Simulation summary

With MACE-MPA-0+D3(BJ) (machine-learned potential), we obtain for BaSc2TiO6 [R32] a unit cell volume (hexagonal axes) of 398.4 Å³, a number of formula units Z of 3 and a volume per atom of 13.28 Å³.
Calculations on LaHfNO2 [I212121] with r2SCAN+D3(BJ) yield a unit-cell volume of 275.9 Å³ and a number of atoms in the cell of 20.
Calculations on Cu2ZnSnSSe3 [Cm] with r2SCAN yield a cell volume V (Z = 2) of 355.9 Å³.
Calculations on Li2MgIr3Ni3Ga3 [Imm2] with r2SCAN yield a cell volume V (Z = 2) of 300.5 Å³.
With CHGNet 0.3.0 (machine-learned potential), we obtain for SrMnF4 [I4/mcm] a cell volume V (Z = 4) of 367.2 Å³.
With r2SCAN, we obtain for In [R-3m] a conventional cell volume (hexagonal axes) of 80.81 Å³ and a number of atoms in the cell of 3.
With HSE06, we obtain for InBiNb2O8 [I-4] a cell volume V (24 atoms) of 297.2 Å³.
Calculations on CeSi2 (cerium disilicide) [I41/amd] with MACE-MPA-0 (machine-learned potential) yield a unit cell volume of 236.7 Å³ and a number of formula units Z of 4.
Calculations on Y2CoPt4Ge3 [P-4m2] with r2SCAN yield a unit cell volume of 180.9 Å³, a number of formula units Z of 1 and a volume per atom of 18.09 Å³.
Calculations on Ba2Pt2Ge [Fdd2] with PBE yield a cell volume V of 1061 Å³ and a number of atoms in the cell of 40.
Calculations on CoPd5 [Cmmm] with r2SCAN yield a volume of the unit cell (12 atoms) of 173.8 Å³.
Calculations on B2 CoGa with PBEsol yield a volume of the conventional unit cell of 22.94 Å³ and a number of formula units Z of 1.